Calculated properties

r²SCAN+rVV10 gives ScGa2Te4 (space group R-3m) a net magnetic moment per f.u. of 0.00 μ_B. r²SCAN gives LaSe8Ti4 (space group R-3m) a total spin moment per formula unit of 0.00 μB. r²SCAN gives LiN2Nb (space group Pmma) a magnetic moment of 0.00 μB/formula unit. r²SCAN gives AlNiRuV (space group F-43m) a magnetic moment per formula unit of 2.0 μB. r²SCANh predicts that Ga2PSb (space group I-42d) has a total spin moment of 0.00 μB per formula unit. r²SCAN+rVV10 gives AgAs3Ge2 (space group Cc) a magnetic moment of 0.00 μB per formula unit. HSE06+D3 gives Ba3Mg4Cd2As6 (space group I4/mmm) a magnetic moment of 0.00 μB per formula unit. r²SCAN gives As2Ga2Ti5 (space group Cmce) a net magnetisation of 0.00 μB per formula unit. r²SCAN+rVV10 gives As8CrGa31Sb24 (space group Cm) (remark: the magnetic order is undecided) a net magnetic moment per f.u. of 0.00 μ_B. r²SCAN gives La2ZnIrO6 (space group P21/c) (remark: the magnetic order is undecided) a net magnetic moment of 1.0 μB/formula unit. r²SCAN+rVV10 gives CrCdGaF6 (space group P312) (remark: another spin order may be lower) a magnetic moment of 3.00 μB/formula unit. r²SCAN gives Ba3Mo2Nb2O12 (space group Fdd2) a total spin moment per formula unit of 0.00 μB. HSE predicts that CuGdKO6W (space group P21) has a net magnetisation of 0.00 μB per formula unit. HSE06+D3 predicts that B2EuF2O3 (space group P321) has a total magnetic moment per formula unit of 7.00 μB. r²SCAN gives CaCuGa4 (space group Cmcm) a magnetic moment per formula unit of 0.00 μB. HSE06+D3 predicts that Ba2AsF (space group R-3m) has a net moment per formula unit of 0.00 μB. r²SCAN predicts that Co2KTe2 (space group Cmmm) has a net magnetisation of 0.00 μB per formula unit. r²SCAN gives F4Rb2Yb (space group Cmce) a net moment of 0.16 μB/formula unit. r²SCAN gives Ti2TaC2As2 (space group P-3m1) a net magnetic moment of 0.00 μB/formula unit. r²SCAN gives BeSe (beryllium selenide) (space group R3m) a total magnetic moment of 0.00 μB/formula unit. r²SCAN gives Cd2S4Sn (space group I-42m) a total magnetic moment of 0.00 μB per formula unit. PBE+D3(BJ) gives S4Se2V3 (space group P-3m1) (remark: doubtful; another spin order may be lower) a magnetic moment per formula unit of 1.22 μB. r²SCAN+rVV10 gives LaAlTe (space group Cmcm) a magnetic moment of 0.00 μB/formula unit. r²SCAN gives LaPRu (space group P4/nmm) a magnetic moment of 0.00 μB per formula unit. r²SCAN gives CsNb2O4 (space group Pmm2) (remark: the magnetic order is undecided) a total magnetic moment of 0.27 μB per formula unit. r²SCAN gives Ca3O4Zr2 (space group P-3m1) a net magnetisation of 0.00 μB per formula unit. r²SCAN gives Cr2MnNbO8 (space group Cm) (remark: another spin order may be lower) a magnetic moment per formula unit of 8.00 μB. GGA-PBEsol predicts that Ta4FeCu3 (space group Pmmm) (remark: another spin order may be lower) has a net magnetic moment of 0.90 μB per formula unit. r²SCAN predicts that Ni3Rh3Zr2 (space group Pmmm) has a net moment of 1.82 μB/formula unit. r²SCAN predicts that B6Hf2Ni21 (space group Fm-3m) has a magnetic moment of 0.00 μB/formula unit. MS-PBEl gives Fe2GaIn3Mn2 (space group Fmmm) (remark: not the ground state) a magnetic moment per formula unit of 11.43 μB. GGA-PBEsol gives SmRh (space group Pm-3m) (remark: other calculations of this phase find no net moment) a magnetic moment of 5.42 μB per formula unit.